DFT results

Crystal; Space group; Method; Result
Co3NiO8; R-3m; PBEsol+DMFT; coefficient of the T-linear term in the electronic heat capacity 54.90 mJ/(mol K²)
PbRhCl6; R-3m; PBEsol+DMFT; coefficient of the T-linear term in the electronic heat capacity 11.384 mJ/(mol K²)
La3Mg2Bi6; C2/m; r2SCAN+rVV10; "convex hull distance ΔE_hull 0.0 meV per atom; cohesive energy (E_coh) 3.70 eV per atom; electronic DOS g(EF) 0.13 per eV per atom; Sommerfeld parameter γ from the bare DOS at EF 3.3 mJ/(mol K²); calculated density 8.17 g/cm^3; E_form (SOC) -0.807 eV per atom"
vanadium diselenide (VSe2); Pnma, orthorhombic; PBEsol+DMFT; coefficient of the T-linear term in the electronic heat capacity 17.436 mJ/(mol K²)
Co4CuSe8; F-43m, cubic; PBEsol+DMFT; coefficient of the T-linear term in the electronic heat capacity 24.89 mJ/(mol K²)
Ti6C5F; C2/m, monoclinic; r2SCAN meta-GGA; "convex hull distance ΔE_hull 11 meV per atom; cohesive energy (E_coh) 6.86 eV per atom; electronic DOS g(EF) 0.32 per eV per atom; Sommerfeld parameter γ from the bare DOS at EF 9.1 mJ/(mol K²); calculated density 4.87 g/cm^3"
YVSi; P4/nmm, tetragonal; r2SCAN meta-GGA; "convex hull distance ΔE_hull 42 meV per atom; cohesive energy (E_coh) 5.12 eV per atom; electronic DOS g(EF) 0.41 per eV per atom; Sommerfeld parameter γ from the bare DOS at EF 2.94 mJ/(mol K²); calculated density 4.89 g/cm^3"
Zr3PdPt2Zn2Al; Amm2, orthorhombic; r2SCAN meta-GGA; "convex hull distance ΔE_hull 0.0 meV per atom; cohesive energy (E_coh) 5.24 eV per atom; electronic DOS g(EF) 0.53 per eV per atom; Sommerfeld parameter γ from the bare DOS at EF 11.16 mJ/(mol K²); calculated density 9.82 g/cm^3; E_form (SOC) -0.900 eV per atom"